Calculated properties

We ran r2SCAN+rVV10 on monoclinic BOS [Pm, monoclinic] and found that its shear modulus of elasticity is 29.4 GPa, its Young's modulus is 72.8 GPa, its Poisson's coefficient ν is 0.24, its mass density is 2.34 g/cc, its incompressibility K is 20.9 GPa and its universal anisotropy index (5G_V/G_R + K_V/K_R − 6) is 16. When Sr5GeSb2 [Pnma] is calculated with r2SCAN+rVV10, the shear modulus of elasticity is 21.2 GPa, the Young's modulus is 51.5 GPa, the Poisson's coefficient ν is 0.22, the mass density is 4.41 g/cc, the incompressibility K is 28.8 GPa and the universal anisotropy index (5G_V/G_R + K_V/K_R − 6) is 0.44. We ran r2SCAN+rVV10 on Rb5BrCl4 [C2/m] and found that its shear modulus of elasticity is 8.4 GPa, its Young's modulus is 21.8 GPa, its Poisson's coefficient ν is 0.30, its mass density is 2.99 g/cc, its incompressibility K is 17.9 GPa and its universal anisotropy index (5G_V/G_R + K_V/K_R − 6) is 3.7. We ran r2SCAN+U on monoclinic Fe2VO5 [C2/c, monoclinic] and found that its shear modulus of elasticity is 90 GPa and its Young's modulus is 235 GPa. We ran DFT (r2SCAN) on monoclinic La4Ni2Al5 [P2/m, monoclinic] and found that its shear modulus of elasticity is 17.4 GPa, its Young's modulus is 47.6 GPa, its Poisson's coefficient ν is 0.36, its mass density is 5.13 g/cc, its incompressibility K is 56.6 GPa and its universal anisotropy index (5G_V/G_R + K_V/K_R − 6) is 3.8. When tetragonal Sc2ZnGa2 [P4/mbm, tetragonal] is calculated with DFT (r2SCAN), the shear modulus of elasticity is 59.4 GPa, the Young's modulus is 145 GPa, the Poisson's coefficient ν is 0.22, the mass density is 5.35 g/cc, the incompressibility K is 87.3 GPa and the universal anisotropy index (5G_V/G_R + K_V/K_R − 6) is 0.33. We ran r2SCAN+rVV10 on trigonal BiNiTe [P3m1, trigonal] and found that its shear modulus of elasticity is 20.2 GPa, its Young's modulus is 53.6 GPa, its Poisson's coefficient ν is 0.33, its mass density is 9.28 g/cc, its incompressibility K is 49.1 GPa and its universal anisotropy index (5G_V/G_R + K_V/K_R − 6) is 1.8. We ran r2SCAN+rVV10 on B1 terbium antimonide and found that its shear modulus of elasticity is 42.0 GPa, its Young's modulus is 104 GPa, its Poisson's coefficient ν is 0.24, its mass density is 7.88 g/cc, its incompressibility K is 67.0 GPa and its universal anisotropy index (5G_V/G_R + K_V/K_R − 6) is 1.3. We ran DFT (r2SCAN) on tetragonal TaNbIr2 [P4/mmm, tetragonal] and found that its shear modulus of elasticity is 112 GPa, its Young's modulus is 297 GPa, its Poisson's coefficient ν is 0.33, its mass density is 17.2 g/cc, its incompressibility K is 283 GPa and its universal anisotropy index (5G_V/G_R + K_V/K_R − 6) is 0.78. When LaFe4Ga8 [I4/mmm] is calculated with DFT (r2SCAN), the shear modulus of elasticity is 58 GPa and the Young's modulus is 146 GPa. We ran DFT (r2SCAN) on orthorhombic TiFe5 [Cmmm, orthorhombic] and found that its shear modulus of elasticity is 51 GPa. We ran DFT (r2SCAN) on CeMnGe [P4/nmm] and found that its shear modulus of elasticity is 45.9 GPa, its Young's modulus is 111 GPa, its Poisson's coefficient ν is 0.21, its mass density is 6.77 g/cc, its incompressibility K is 62.9 GPa and its universal anisotropy index (5G_V/G_R + K_V/K_R − 6) is 0.29. When BiPdTe (P213) is measured, the density is 10 g/cm³ (michenerite). When michenerite (BiPdTe) is calculated with r2SCAN+rVV10, the shear modulus of elasticity is 31.5 GPa, the Young's modulus is 84.2 GPa, the Poisson's coefficient ν is 0.34, the mass density is 9.84 g/cc, the incompressibility K is 85.4 GPa and the universal anisotropy index (5G_V/G_R + K_V/K_R − 6) is 0.14. When trigonal ZrTi3Mn6Co2 [P3m1, trigonal] is calculated with DFT (r2SCAN), the shear modulus of elasticity is 76 GPa and the Young's modulus is 185 GPa. Measurements on K3Cu8S6 (C2/m) find a density of 4.24 g/cm³ (monoclinic, X-ray density). When monoclinic K3Cu8S6 [C2/m, monoclinic] is calculated with DFT (r2SCAN), the shear modulus of elasticity is 18.0 GPa, the Young's modulus is 47.6 GPa, the Poisson's coefficient ν is 0.32, the mass density is 4.36 g/cc, the incompressibility K is 41.6 GPa and the universal anisotropy index (5G_V/G_R + K_V/K_R − 6) is 1.3. When Y2MoCrC3 [Cm] is calculated with DFT (r2SCAN), the shear modulus of elasticity is 75.5 GPa, the Young's modulus is 194 GPa, the Poisson's coefficient ν is 0.29, the mass density is 6.02 g/cc, the incompressibility K is 149 GPa and the universal anisotropy index (5G_V/G_R + K_V/K_R − 6) is 0.43. We ran DFT (r2SCAN) on Pd3Ga2 [I4/mmm] and found that its shear modulus of elasticity is 34.9 GPa, its Young's modulus is 97.7 GPa, its Poisson's coefficient ν is 0.40, its mass density is 10.5 g/cc, its incompressibility K is 161 GPa and its universal anisotropy index (5G_V/G_R + K_V/K_R − 6) is 6.2. When monoclinic Rb6IrAu5Sb4 [P2/m, monoclinic] is calculated with r2SCAN+rVV10, the shear modulus of elasticity is 7 GPa and the Young's modulus is 20 GPa. When orthorhombic Ba3NbP3O [Pnma, orthorhombic] is calculated with r2SCAN+rVV10, the shear modulus of elasticity is 18.1 GPa, the Young's modulus is 47.9 GPa, the Poisson's coefficient ν is 0.32, the mass density is 4.24 g/cc, the incompressibility K is 45.0 GPa and the universal anisotropy index (5G_V/G_R + K_V/K_R − 6) is 1.1. When ZrSeS [P21/m] is calculated with r2SCAN+rVV10, the shear modulus of elasticity is 24 GPa and the Young's modulus is 58 GPa. When tetragonal CoCu2Al3 [P4/mmm, tetragonal] is calculated with DFT (r2SCAN), the shear modulus of elasticity is 84.2 GPa, the Young's modulus is 213 GPa, the Poisson's coefficient ν is 0.26, the mass density is 5.96 g/cc, the incompressibility K is 150 GPa and the universal anisotropy index (5G_V/G_R + K_V/K_R − 6) is 1.3. We ran DFT (r2SCAN) on tetragonal La5SnGe2 [I4/mcm, tetragonal] and found that its shear modulus of elasticity is 26.9 GPa, its Young's modulus is 67.7 GPa, its Poisson's coefficient ν is 0.26, its mass density is 6.30 g/cc, its incompressibility K is 46.2 GPa and its universal anisotropy index (5G_V/G_R + K_V/K_R − 6) is 0.13. We ran DFT (r2SCAN) on Hf2C [R-3m] and found that its shear modulus of elasticity is 57 GPa and its Young's modulus is 150 GPa. When orthorhombic Sc3B5Sb [Cmcm, orthorhombic] is calculated with DFT (r2SCAN), the shear modulus of elasticity is 49 GPa and the Young's modulus is 123 GPa. When half-Heusler ZrPtPb is calculated with DFT (r2SCAN), the shear modulus of elasticity is 58.6 GPa, the Young's modulus is 153 GPa, the Poisson's coefficient ν is 0.31, the mass density is 12.1 g/cc, the incompressibility K is 134 GPa and the universal anisotropy index (5G_V/G_R + K_V/K_R − 6) is 0.06. We ran r2SCAN+U on monoclinic La4Cu4O9 [Pm, monoclinic] and found that its shear modulus of elasticity is 28 GPa and its Young's modulus is 77 GPa. We ran r2SCAN+rVV10 on alpha-uranium(VI) oxide [P-3m1, trigonal] and found that its shear modulus of elasticity is 55 GPa and its Young's modulus is 152 GPa. When tetragonal NbMnPd6 [P4/mmm, tetragonal] is calculated with DFT (r2SCAN), the shear modulus of elasticity is 84.6 GPa, the Young's modulus is 220 GPa, the Poisson's coefficient ν is 0.30, the mass density is 10.8 g/cc, the incompressibility K is 187 GPa and the universal anisotropy index (5G_V/G_R + K_V/K_R − 6) is 0.61. When orthorhombic HfZr3Si8 [Pmm2, orthorhombic] is calculated with DFT (r2SCAN), the shear modulus of elasticity is 101 GPa and the Young's modulus is 242 GPa. When rhombohedral Be3InPS3 [R3m, rhombohedral] is calculated with r2SCAN+rVV10, the shear modulus of elasticity is 49 GPa and the Young's modulus is 123 GPa. We ran DFT (r2SCAN) on orthorhombic MgPd8Al2 [Immm, orthorhombic] and found that its shear modulus of elasticity is 47.5 GPa, its Young's modulus is 129 GPa, its Poisson's coefficient ν is 0.36, its mass density is 9.31 g/cc, its incompressibility K is 151 GPa and its universal anisotropy index (5G_V/G_R + K_V/K_R − 6) is 0.59. When monoclinic GeSb4S7 [P2_1/m, monoclinic] is calculated with r2SCAN+rVV10, the shear modulus of elasticity is 16.6 GPa, the Young's modulus is 41.7 GPa, the Poisson's coefficient ν is 0.25, the mass density is 4.46 g/cc, the incompressibility K is 24.9 GPa and the universal anisotropy index (5G_V/G_R + K_V/K_R − 6) is 1.5.